- monoclinic Tl₃Ba₂USe₆ in C2/m, #12: r2SCAN+rVV10 shifted to the HSE06 gap calculated optical absorption onset relative to Eg 0.20 eV, photon energy at which the direct absorption coefficient reaches 10 μm⁻¹ 2.48 eV, direct optical absorption coefficient α at λ = 589 nm 1.7 per μm, theoretical maximum power conversion efficiency of a 0.5 μm thick solar cell from direct absorption 19.1 %
- trigonal SrHgNpI₆ in P312, #149: r2SCAN+rVV10 shifted to the HSE06 gap calculated optical absorption onset relative to Eg 0.14 eV, photon energy at which the direct absorption coefficient reaches 10 μm⁻¹ 0.84 eV, direct optical absorption coefficient α at λ = 589 nm 2.5 per μm, theoretical maximum power conversion efficiency of a 0.5 μm thick solar cell from direct absorption 10.8 %
- monoclinic Te₂BrCl in C2/m, #12: r2SCAN+rVV10 shifted to the HSE06 gap calculated optical absorption onset relative to Eg 0.50 eV, photon energy at which the direct absorption coefficient reaches 10 μm⁻¹ 2.30 eV, direct optical absorption coefficient α at λ = 589 nm 6.2 per μm, theoretical maximum power conversion efficiency of a 0.5 μm thick solar cell from direct absorption 20.0 %
- orthorhombic Ag₃WCl₈ in C222, #21: r2SCAN+U+rVV10 shifted to the HSE06 gap calculated optical absorption onset relative to Eg 0.23 eV, photon energy at which the direct absorption coefficient reaches 10 μm⁻¹ 2.37 eV, direct optical absorption coefficient α at λ = 589 nm 4.2 per μm, theoretical maximum power conversion efficiency of a 0.5 μm thick solar cell from direct absorption 24.3 %
- monoclinic Rb₂Cd₂Te₂Se in C2/m, #12: r2SCAN+rVV10 shifted to the HSE06 gap calculated optical absorption onset relative to Eg 0.13 eV, photon energy at which the direct absorption coefficient reaches 10 μm⁻¹ 2.95 eV, direct optical absorption coefficient α at λ = 589 nm 0.00 per μm, theoretical maximum power conversion efficiency of a 0.5 μm thick solar cell from direct absorption 15.5 %
- Sr3IrO6 in R-3: r2SCAN shifted to the HSE06 gap calculated optical absorption onset relative to Eg 0.11 eV, photon energy at which the direct absorption coefficient reaches 10 μm⁻¹ 2.42 eV, direct optical absorption coefficient α at λ = 589 nm 0.00 per μm, theoretical maximum power conversion efficiency of a 0.5 μm thick solar cell from direct absorption 15.7 %
- tetragonal MnTl₂SnPo₄ in I4̄2m, #121: r2SCAN+rVV10 shifted to the HSE06 gap calculated optical absorption onset relative to Eg 0.42 eV, photon energy at which the direct absorption coefficient reaches 10 μm⁻¹ 1.36 eV, direct optical absorption coefficient α at λ = 589 nm 33 per μm, theoretical maximum power conversion efficiency of a 0.5 μm thick solar cell from direct absorption 10.1 %
- trigonal WMo₂Te₂Se₄ in P3m1, #156: r2SCAN+rVV10 shifted to the HSE06 gap calculated optical absorption onset relative to Eg 0.67 eV, photon energy at which the direct absorption coefficient reaches 10 μm⁻¹ 1.68 eV, direct optical absorption coefficient α at λ = 589 nm 28 per μm, theoretical maximum power conversion efficiency of a 0.5 μm thick solar cell from direct absorption 15.7 %
- trigonal Ba₃Te₂Se in P3̄m1, #164: r2SCAN+rVV10 shifted to the HSE06 gap calculated optical absorption onset relative to Eg 0.38 eV, photon energy at which the direct absorption coefficient reaches 10 μm⁻¹ 2.95 eV, direct optical absorption coefficient α at λ = 589 nm 0.00 per μm, theoretical maximum power conversion efficiency of a 0.5 μm thick solar cell from direct absorption 7.0 %
- monoclinic LiSr₂GeH in P2₁/m, #11: r2SCAN shifted to the HSE06 gap calculated optical absorption onset relative to Eg 0.24 eV, photon energy at which the direct absorption coefficient reaches 10 μm⁻¹ 1.57 eV, direct optical absorption coefficient α at λ = 589 nm 38 per μm, theoretical maximum power conversion efficiency of a 0.5 μm thick solar cell from direct absorption 26.2 %
- orthorhombic PrAcS₃ in Pnma, #62: r2SCAN+rVV10 shifted to the HSE06 gap (remark: 4f levels left out) calculated optical absorption onset relative to Eg 0.79 eV, photon energy at which the direct absorption coefficient reaches 10 μm⁻¹ 3.28 eV, direct optical absorption coefficient α at λ = 589 nm 0.0098 per μm, theoretical maximum power conversion efficiency of a 0.5 μm thick solar cell from direct absorption 8.7 %
- stannite Ag₂CdSnS₄: r2SCAN+rVV10 shifted to the HSE06 gap calculated optical absorption onset relative to Eg 0.02 eV, photon energy at which the direct absorption coefficient reaches 10 μm⁻¹ 2.59 eV, direct optical absorption coefficient α at λ = 589 nm 6.7 per μm, theoretical maximum power conversion efficiency of a 0.5 μm thick solar cell from direct absorption 31.9 %
- orthorhombic Sr₃SiP₄ in Pnma, #62: r2SCAN shifted to the HSE06 gap calculated optical absorption onset relative to Eg 0.03 eV, photon energy at which the direct absorption coefficient reaches 10 μm⁻¹ 2.14 eV, theoretical maximum power conversion efficiency of a 0.5 μm thick solar cell from direct absorption 22.9 %
- AgBr3 in R-3m: r2SCAN+rVV10 shifted to the HSE06 gap calculated optical absorption onset relative to Eg 0.63 eV, photon energy at which the direct absorption coefficient reaches 10 μm⁻¹ 2.49 eV, direct optical absorption coefficient α at λ = 589 nm 2.6 per μm, theoretical maximum power conversion efficiency of a 0.5 μm thick solar cell from direct absorption 19.6 %
- triclinic C₁₈H₁₇BrO₄ in P1̄, #2: r2SCAN+rVV10 shifted to the HSE06 gap calculated optical absorption onset relative to Eg 0.08 eV, photon energy at which the direct absorption coefficient reaches 10 μm⁻¹ 2.91 eV, direct optical absorption coefficient α at λ = 589 nm 0.00 per μm, theoretical maximum power conversion efficiency of a 0.5 μm thick solar cell from direct absorption 5.5 %
- orthorhombic AgInTeSe in I2₁2₁2₁, #24: r2SCAN+rVV10 shifted to the HSE06 gap calculated optical absorption onset relative to Eg 0.06 eV, photon energy at which the direct absorption coefficient reaches 10 μm⁻¹ 2.22 eV, direct optical absorption coefficient α at λ = 589 nm 8.6 per μm, theoretical maximum power conversion efficiency of a 0.5 μm thick solar cell from direct absorption 28.9 %
- tetragonal Cu₂MgGeTe₄ in I4̄2m, #121: r2SCAN+rVV10 shifted to the HSE06 gap calculated optical absorption onset relative to Eg 0.10 eV, photon energy at which the direct absorption coefficient reaches 10 μm⁻¹ 1.53 eV, direct optical absorption coefficient α at λ = 589 nm 29 per μm, theoretical maximum power conversion efficiency of a 0.5 μm thick solar cell from direct absorption 26.5 %
- Sn2SiS4 in P21/m: r2SCAN+rVV10 shifted to the HSE06 gap calculated optical absorption onset relative to Eg 0.53 eV, photon energy at which the direct absorption coefficient reaches 10 μm⁻¹ 2.86 eV, direct optical absorption coefficient α at λ = 589 nm 0.00 per μm, theoretical maximum power conversion efficiency of a 0.5 μm thick solar cell from direct absorption 9.4 %
- CsTlZn2Cl8 in R-3: r2SCAN+rVV10 shifted to the HSE06 gap calculated optical absorption onset relative to Eg 0.09 eV, photon energy at which the direct absorption coefficient reaches 10 μm⁻¹ 3.47 eV, direct optical absorption coefficient α at λ = 589 nm 0.00 per μm, theoretical maximum power conversion efficiency of a 0.5 μm thick solar cell from direct absorption 8.7 %
- monoclinic NiZr₂S₄ in Cm, #8: r2SCAN shifted to the HSE06 gap calculated optical absorption onset relative to Eg 0.21 eV, photon energy at which the direct absorption coefficient reaches 10 μm⁻¹ 1.59 eV, direct optical absorption coefficient α at λ = 589 nm 43 per μm, theoretical maximum power conversion efficiency of a 0.5 μm thick solar cell from direct absorption 21.9 %
- Na2PbPuS4 in P2/m: r2SCAN shifted to the HSE06 gap calculated optical absorption onset relative to Eg 0.35 eV, direct optical absorption coefficient α at λ = 589 nm 8.1 per μm, theoretical maximum power conversion efficiency of a 0.5 μm thick solar cell from direct absorption 20.1 %
- rhombohedral CoFe₂(PO₄)₃ in R3̄c, #167: r2SCAN+U shifted to the HSE06 gap calculated optical absorption onset relative to Eg 0.01 eV, photon energy at which the direct absorption coefficient reaches 10 μm⁻¹ 1.86 eV, direct optical absorption coefficient α at λ = 589 nm 20 per μm, theoretical maximum power conversion efficiency of a 0.5 μm thick solar cell from direct absorption 26.8 %
- NaFe2Cl6 in C2: r2SCAN+U+rVV10 shifted to the HSE06 gap calculated optical absorption onset relative to Eg 0.82 eV, photon energy at which the direct absorption coefficient reaches 10 μm⁻¹ 3.30 eV, direct optical absorption coefficient α at λ = 589 nm 0.55 per μm, theoretical maximum power conversion efficiency of a 0.5 μm thick solar cell from direct absorption 9.3 %
- rhombohedral LiTb₂FeO₆ in R3̄, #148: r2SCAN+U shifted to the HSE06 gap (remark: 4f levels left out) calculated optical absorption onset relative to Eg 0.12 eV, photon energy at which the direct absorption coefficient reaches 10 μm⁻¹ 2.94 eV, direct optical absorption coefficient α at λ = 589 nm 0.00 per μm, theoretical maximum power conversion efficiency of a 0.5 μm thick solar cell from direct absorption 8.3 %